Simulation summary

Cu2 La1 Si2 Sr1 (P-3m1, No. 164) was studied in r2SCAN (remark: metallic, and in good metals electrons carry most of the heat), where its Pugh's ductility index (B/G) equals 1.71, its longitudinal wave velocity equals 5.01 km/s, its transverse elastic wave velocity vt equals 2.87 km/s, its average acoustic velocity equals 3.19 km/s, its Debye temp. equals 338 K and its κ_min equals 0.76 W/(m·K).
Al5 Hf1 Ir6 (Immm, No. 71) was studied in r2SCAN (remark: metallic, and in good metals electrons carry most of the heat), where its Pugh's ductility index (B/G) equals 2.11, its longitudinal wave velocity equals 5.26 km/s, its transverse elastic wave velocity vt equals 2.83 km/s, its average acoustic velocity equals 3.16 km/s, its Debye temp. equals 389 K and its κ_min equals 1.0 W/(m·K).
Ca1 O3 Pd1 (P6_322, No. 182) was studied in r2SCAN, where its Pugh's ductility index (B/G) equals 2.24, its longitudinal wave velocity equals 6.00 km/s, its transverse elastic wave velocity vt equals 3.17 km/s, its average acoustic velocity equals 3.55 km/s, its Debye temp. equals 443 K and its κ_min equals 1.2 W/(m·K).
Mg1 O2 Zn1 (P3m1, No. 156) was studied in r2SCAN, where its Pugh's ductility index (B/G) equals 3.35, its longitudinal wave velocity equals 6.36 km/s, its transverse elastic wave velocity vt equals 2.94 km/s, its average acoustic velocity equals 3.31 km/s, its Debye temp. equals 447 K and its κ_min equals 1.4 W/(m·K).
Within r²SCAN+rVV10, H2 O8 P2 Ti1 (P2_1/c, No. 14) is found to have a Pugh's ductility index (B/G) of 1.38, a longitudinal wave velocity of 5.68 km/s, a transverse elastic wave velocity vt of 3.45 km/s, an average acoustic velocity of 3.81 km/s, a Debye temp. of 503 K and a κ_min of 1.4 W/(m·K).
Mn1 S4 Sn1 (P2/m, No. 10) was studied in r²SCAN+rVV10, where its Pugh's ductility index (B/G) equals 1.63, its longitudinal wave velocity equals 4.11 km/s, its transverse elastic wave velocity vt equals 2.39 km/s, its average acoustic velocity equals 2.65 km/s, its Debye temp. equals 286 K and its κ_min equals 0.65 W/(m·K).
Ag2 Pt7 Y3 (R-3m, No. 166) was studied in r2SCAN (remark: metallic, and in good metals electrons carry most of the heat), where its Pugh's ductility index (B/G) equals 3.36, its longitudinal wave velocity equals 4.11 km/s, its transverse elastic wave velocity vt equals 1.90 km/s, its average acoustic velocity equals 2.14 km/s, its Debye temp. equals 240 K and its κ_min equals 0.62 W/(m·K).
Within r2SCAN, thiospinel MnSc2S4 is found to have a Pugh's ductility index (B/G) of 2.58, a longitudinal wave velocity of 6.17 km/s, a transverse elastic wave velocity vt of 3.12 km/s, an average acoustic velocity of 3.50 km/s, a Debye temp. of 376 K and a κ_min of 0.90 W/(m·K).
Ga4 Pd1 Pt2 Sr1 (R-3m, No. 166) was studied in r2SCAN (remark: metallic, and in good metals electrons carry most of the heat), where its Pugh's ductility index (B/G) equals 2.48, its longitudinal wave velocity equals 3.69 km/s, its transverse elastic wave velocity vt equals 1.89 km/s, its average acoustic velocity equals 2.12 km/s, its Debye temp. equals 238 K and its κ_min equals 0.59 W/(m·K).
Bi3 Mg1 Nb2 Rh3 (Cc, No. 9) was studied in r2SCAN, where its Pugh's ductility index (B/G) equals 2.56, its longitudinal wave velocity equals 4.44 km/s, its transverse elastic wave velocity vt equals 2.25 km/s, its average acoustic velocity equals 2.52 km/s, its Debye temp. equals 273 K and its κ_min equals 0.66 W/(m·K).
Within r2SCAN, La3 Si1 (Cmcm, No. 63) (remark: metallic, and in good metals electrons carry most of the heat) is found to have a Pugh's ductility index (B/G) of 1.82, a longitudinal wave velocity of 3.24 km/s, a transverse elastic wave velocity vt of 1.83 km/s, an average acoustic velocity of 2.03 km/s, a Debye temp. of 189 K and a κ_min of 0.37 W/(m·K).
Cu2 Mn1 Se3 Sn1 Te1 (Cm, No. 8) was studied in r²SCAN+rVV10, where its Pugh's ductility index (B/G) equals 2.92, its longitudinal wave velocity equals 3.95 km/s, its transverse elastic wave velocity vt equals 1.91 km/s, its average acoustic velocity equals 2.15 km/s, its Debye temp. equals 220 K and its κ_min equals 0.51 W/(m·K).
Within r2SCAN, Bi2 Fe1 Ni1 Ti2 (I-42d, No. 122) is found to have a Pugh's ductility index (B/G) of 1.68, a longitudinal wave velocity of 4.25 km/s, a transverse elastic wave velocity vt of 2.45 km/s, an average acoustic velocity of 2.72 km/s, a Debye temp. of 306 K and a κ_min of 0.73 W/(m·K).
Within r2SCAN, Cu1 Pd1 Te4 (P2/m, No. 10) (remark: metallic, and in good metals electrons carry most of the heat) is found to have a Pugh's ductility index (B/G) of 2.48, a longitudinal wave velocity of 3.52 km/s, a transverse elastic wave velocity vt of 1.80 km/s, an average acoustic velocity of 2.02 km/s, a Debye temp. of 207 K and a κ_min of 0.47 W/(m·K).
In4 Mg2 Sr3 (C2/m, No. 12) was studied in r2SCAN (remark: metallic, and in good metals electrons carry most of the heat), where its Pugh's ductility index (B/G) equals 1.52, its longitudinal wave velocity equals 3.62 km/s, its transverse elastic wave velocity vt equals 2.15 km/s, its average acoustic velocity equals 2.38 km/s, its Debye temp. equals 225 K and its κ_min equals 0.45 W/(m·K).
Within r2SCAN, B2 Cu1 O16 S4 (P-1, No. 2) is found to have a Pugh's ductility index (B/G) of 1.54, a longitudinal wave velocity of 4.50 km/s, a transverse elastic wave velocity vt of 2.65 km/s, an average acoustic velocity of 2.94 km/s, a Debye temp. of 383 K and a κ_min of 1.0 W/(m·K).
La1 Mg1 Rh1 (Pnma, No. 62) was studied in r2SCAN (remark: metallic, and in good metals electrons carry most of the heat), where its Pugh's ductility index (B/G) equals 3.06, its longitudinal wave velocity equals 3.95 km/s, its transverse elastic wave velocity vt equals 1.88 km/s, its average acoustic velocity equals 2.12 km/s, its Debye temp. equals 223 K and its κ_min equals 0.54 W/(m·K).
Ca1 Ga1 In1 Pd2 (P4/nmm, No. 129) was studied in r2SCAN (remark: metallic, and in good metals electrons carry most of the heat), where its Pugh's ductility index (B/G) equals 5.51, its longitudinal wave velocity equals 3.88 km/s, its transverse elastic wave velocity vt equals 1.48 km/s, its average acoustic velocity equals 1.68 km/s, its Debye temp. equals 183 K and its κ_min equals 0.51 W/(m·K).
Within r²SCAN+rVV10, Na2Hf(OH)6 (R-3) is found to have a Pugh's ductility index (B/G) of 1.49, a longitudinal wave velocity of 4.30 km/s, a transverse elastic wave velocity vt of 2.55 km/s, an average acoustic velocity of 2.83 km/s, a Debye temp. of 399 K and a κ_min of 1.2 W/(m·K).
Fe2 Se4 V1 (C2/m, No. 12) was studied in r2SCAN, where its Pugh's ductility index (B/G) equals 1.61, its longitudinal wave velocity equals 3.20 km/s, its transverse elastic wave velocity vt equals 1.86 km/s, its average acoustic velocity equals 2.07 km/s, its Debye temp. equals 225 K and its κ_min equals 0.51 W/(m·K).
Within r2SCAN, Mg1 Pr1 Rh1 (Pnma, No. 62) (remark: metallic, and in good metals electrons carry most of the heat) is found to have a Pugh's ductility index (B/G) of 2.82, a longitudinal wave velocity of 4.11 km/s, a transverse elastic wave velocity vt of 2.02 km/s, an average acoustic velocity of 2.27 km/s, a Debye temp. of 240 K and a κ_min of 0.58 W/(m·K).
Within r2SCAN, La4Sn2N (I4/mmm) (remark: metallic, and in good metals electrons carry most of the heat) is found to have a Pugh's ductility index (B/G) of 2.06, a longitudinal wave velocity of 4.05 km/s, a transverse elastic wave velocity vt of 2.20 km/s, an average acoustic velocity of 2.45 km/s, a Debye temp. of 234 K and a κ_min of 0.48 W/(m·K).
Within r2SCAN, F6 K2 Ti1 (P-3m1, No. 164) is found to have a Pugh's ductility index (B/G) of 1.99, a longitudinal wave velocity of 4.29 km/s, a transverse elastic wave velocity vt of 2.35 km/s, an average acoustic velocity of 2.62 km/s, a Debye temp. of 321 K and a κ_min of 0.85 W/(m·K).
Within r2SCAN, Co2 Hf1 Mn1 (Fm-3m, No. 225) (remark: metallic, and in good metals electrons carry most of the heat) is found to have a Pugh's ductility index (B/G) of 2.03, a longitudinal wave velocity of 5.11 km/s, a transverse elastic wave velocity vt of 2.79 km/s, an average acoustic velocity of 3.11 km/s, a Debye temp. of 386 K and a κ_min of 1.0 W/(m·K).